Simulation summary

formula	symmetry	functional	result
Pb2FeCoO6	#225	LDA	unit cell volume 423.5 Å³; number of atoms in the cell 40; volume per atom 10.59 Å³
CuGa3As2Te2	P-4m2	r2SCAN+rVV10	unit cell volume (Z = 1) 197.0 Å³
Pd3Te2	R32	r2SCAN	unit cell volume (hexagonal axes, 15 atoms) 322.7 Å³; volume per atom 21.51 Å³
AgHg	#221	MS2	unit cell volume 37.51 Å³; number of formula units Z 1
Hg4S2SeTe	#115	r2SCAN	unit cell volume (8 atoms) 233.2 Å³
LaTaO4	#13	PBEsol	unit cell volume (Z = 2) 162.7 Å³
α-NbO2	-	r2SCAN	unit cell volume 1129 Å³; number of formula units Z 32
SrLaNI2	#12	r2SCAN+rVV10	unit cell volume 644.0 Å³; number of atoms in the cell 20; volume per atom 32.20 Å³